With DFT-r2SCAN, we obtain for Co1 Sn2 Zr6 (P-62m) a volume of the unit cell (Z = 1) of 192.8 Å³ and a volume per atom of 21.42 Å³.
With SevenNet-l3i5 (machine-learned potential), we obtain for Al1 O6 V3 (Pm) (remark: doubtful: it relaxed to a cell whose proportions differ from the given one's by over 8%) a cell volume V (Z = 1) of 108.9 Å³.
With DFT-PBEsol, we obtain for Al3 As1 In1 Sb3 (Amm2) a unit cell volume of 462.9 Å³, a number of formula units Z of 2 and a volume per atom of 28.93 Å³.
Calculations on As1 Ga6 P2 Sb3 (P3m1) with PET-MAD-S 1.6 (machine-learned potential) yield a unit cell volume (12 atoms) of 298.4 Å³.
Calculations on ZnSiSe3 (R-3) with DFT-PBEsol yield a cell volume (hexagonal axes, 30 atoms) of 638.7 Å³.
Calculations on Ni5 O8 (R-3m) with r2SCAN+U yield a conventional cell volume (hexagonal axes, 39 atoms) of 399.8 Å³.
Calculations on Ga2 O4 Ra1 (I-4) with DFT-r2SCAN yield a unit-cell volume (14 atoms) of 243.0 Å³ and a volume per atom of 17.36 Å³.
Calculations on Al1 In3 N2 P2 (Cmm2) with DFT-PBE yield a volume of the conventional unit cell of 307.1 Å³ and a number of formula units Z of 2.